Computed values

Task: estimate the DFT-r2SCAN result for Fe3Al in P4/mmm.
Answer: optical absorption per unit volume of a small spherical particle in water between 400 and 700 nm 16 μm²/μm³ and optical absorption per unit volume of a small spherical particle in water between 700 and 1350 nm 6.1 μm²/μm³

Task: estimate the DFT-r2SCAN result for TiTaGe2As2 in P4mm.
Answer: optical absorption per unit volume of a small spherical particle in water between 400 and 700 nm 6.6 μm²/μm³ and optical absorption per unit volume of a small spherical particle in water between 700 and 1350 nm 4.3 μm²/μm³

Q: What does DFT-r2SCAN give for Ca2Ir2Cu in Immm?
A: The optical absorption per unit volume of a small spherical particle in water between 400 and 700 nm is 14 μm²/μm³ and the optical absorption per unit volume of a small spherical particle in water between 700 and 1350 nm is 5.0 μm²/μm³.

Q: What does DFT-r2SCAN give for Hf5AgSn3 in P63/mcm?
A: The optical absorption per unit volume of a small spherical particle in water between 400 and 700 nm is 15 μm²/μm³ and the optical absorption per unit volume of a small spherical particle in water between 700 and 1350 nm is 5.6 μm²/μm³.

Q: What does DFT-r2SCAN give for Ti2NiPt in Pmmn?
A: The optical absorption per unit volume of a small spherical particle in water between 400 and 700 nm is 11 μm²/μm³ and the optical absorption per unit volume of a small spherical particle in water between 700 and 1350 nm is 4.0 μm²/μm³.

Q: What does DFT-r2SCAN give for CrZn6 in Fm-3m?
A: The optical absorption per unit volume of a small spherical particle in water between 400 and 700 nm is 11 μm²/μm³ and the optical absorption per unit volume of a small spherical particle in water between 700 and 1350 nm is 3.8 μm²/μm³.

Task: estimate the DFT-r2SCAN result for ScMgZn in P63/mmc.
Answer: optical absorption per unit volume of a small spherical particle in water between 400 and 700 nm 19 μm²/μm³ and optical absorption per unit volume of a small spherical particle in water between 700 and 1350 nm 8.3 μm²/μm³

Task: estimate the r2SCAN+rVV10 result for LaFe in R-3m.
Answer: optical absorption per unit volume of a small spherical particle in water between 400 and 700 nm 15 μm²/μm³ and optical absorption per unit volume of a small spherical particle in water between 700 and 1350 nm 4.8 μm²/μm³

Task: estimate the DFT-r2SCAN result for BaPd2Pt in R-3m.
Answer: optical absorption per unit volume of a small spherical particle in water between 400 and 700 nm 14 μm²/μm³ and optical absorption per unit volume of a small spherical particle in water between 700 and 1350 nm 4.6 μm²/μm³

Q: What does DFT-r2SCAN give for Ti2Pd9Pt in P4/mmm?
A: The optical absorption per unit volume of a small spherical particle in water between 400 and 700 nm is 9.8 μm²/μm³ and the optical absorption per unit volume of a small spherical particle in water between 700 and 1350 nm is 2.7 μm²/μm³.

Task: estimate the DFT-r2SCAN result for Cu3Pd4O12 in Im-3.
Answer: optical absorption per unit volume of a small spherical particle in water between 400 and 700 nm 13 μm²/μm³ and optical absorption per unit volume of a small spherical particle in water between 700 and 1350 nm 5.3 μm²/μm³

Task: estimate the DFT-r2SCAN result for delta′-NbN.
Answer: optical absorption per unit volume of a small spherical particle in water between 400 and 700 nm 6.7 μm²/μm³ and optical absorption per unit volume of a small spherical particle in water between 700 and 1350 nm 2.8 μm²/μm³

Q: What does DFT-r2SCAN give for BaAu2In5 in C2/m?
A: The optical absorption per unit volume of a small spherical particle in water between 400 and 700 nm is 12 μm²/μm³ and the optical absorption per unit volume of a small spherical particle in water between 700 and 1350 nm is 3.2 μm²/μm³.

Task: estimate the DFT-r2SCAN result for Ba2SrAl2Ge2 in Immm.
Answer: optical absorption per unit volume of a small spherical particle in water between 400 and 700 nm 13 μm²/μm³ and optical absorption per unit volume of a small spherical particle in water between 700 and 1350 nm 4.3 μm²/μm³

Task: estimate the DFT-r2SCAN result for Ta2Ni2Ir in P4/mbm.
Answer: optical absorption per unit volume of a small spherical particle in water between 400 and 700 nm 8.0 μm²/μm³ and optical absorption per unit volume of a small spherical particle in water between 700 and 1350 nm 3.6 μm²/μm³

Task: estimate the DFT-r2SCAN result for Hf3TiPt4 in Pm.
Answer: optical absorption per unit volume of a small spherical particle in water between 400 and 700 nm 14 μm²/μm³ and optical absorption per unit volume of a small spherical particle in water between 700 and 1350 nm 5.1 μm²/μm³

Q: What does DFT-r2SCAN give for filled Re3B-type V3PN?
A: The optical absorption per unit volume of a small spherical particle in water between 400 and 700 nm is 15 μm²/μm³ and the optical absorption per unit volume of a small spherical particle in water between 700 and 1350 nm is 3.9 μm²/μm³.

Task: estimate the DFT-r2SCAN result for YCu2In3 in P6/mmm.
Answer: optical absorption per unit volume of a small spherical particle in water between 400 and 700 nm 13 μm²/μm³ and optical absorption per unit volume of a small spherical particle in water between 700 and 1350 nm 3.5 μm²/μm³

Q: What does DFT-r2SCAN give for V4MoMn in P4/mmm?
A: The optical absorption per unit volume of a small spherical particle in water between 400 and 700 nm is 10 μm²/μm³ and the optical absorption per unit volume of a small spherical particle in water between 700 and 1350 nm is 4.0 μm²/μm³.

Q: What does DFT-r2SCAN give for Ce2CrIrP2O2 in P-4m2?
A: The optical absorption per unit volume of a small spherical particle in water between 400 and 700 nm is 15 μm²/μm³ and the optical absorption per unit volume of a small spherical particle in water between 700 and 1350 nm is 8.2 μm²/μm³.

Task: estimate the DFT-r2SCAN result for Sc3Ag4Zn4 in Immm.
Answer: optical absorption per unit volume of a small spherical particle in water between 400 and 700 nm 26 μm²/μm³ and optical absorption per unit volume of a small spherical particle in water between 700 and 1350 nm 5.1 μm²/μm³

Task: estimate the r2SCAN+rVV10 result for Ca3Zn2Sb4 in C2/m.
Answer: optical absorption per unit volume of a small spherical particle in water between 400 and 700 nm 6.3 μm²/μm³ and optical absorption per unit volume of a small spherical particle in water between 700 and 1350 nm 1.9 μm²/μm³

Q: What does DFT-r2SCAN give for Y4GaCTe in Cmcm?
A: The optical absorption per unit volume of a small spherical particle in water between 400 and 700 nm is 20 μm²/μm³ and the optical absorption per unit volume of a small spherical particle in water between 700 and 1350 nm is 6.6 μm²/μm³.

Q: What does DFT-r2SCAN give for Sr3Pt4Ga7 in C2/m?
A: The optical absorption per unit volume of a small spherical particle in water between 400 and 700 nm is 20 μm²/μm³ and the optical absorption per unit volume of a small spherical particle in water between 700 and 1350 nm is 4.2 μm²/μm³.